DFT results

formula, space group, theory, result
Mg4P6ON12, I-43m, r2SCAN, α_e 1.36; electron polaron binding energy E_p 138 meV; conduction-band polaron mass 0.81 m_0; hole polaron coupling constant (Froehlich alpha) 3.49
CuAlTeSe, I2_12_12_1, r2SCAN, α_e 0.201; electron polaron binding energy E_p 7.4 meV; conduction-band polaron mass 0.18 m_0; hole polaron coupling constant (Froehlich alpha) 0.397; hole-polaron binding energy E_b 15 meV; ⟨ħω_LO⟩ 37 meV
Ce2N2Se, P-3m1, r2SCAN, α_e 1.72; electron polaron binding energy E_p 94 meV; conduction-band polaron mass 5.0 m_0; ⟨ħω_LO⟩ 53 meV
CuInSnS4, Imma, r2SCAN, α_e 0.427; electron polaron binding energy E_p 14 meV; conduction-band polaron mass 0.29 m_0; ⟨ħω_LO⟩ 33 meV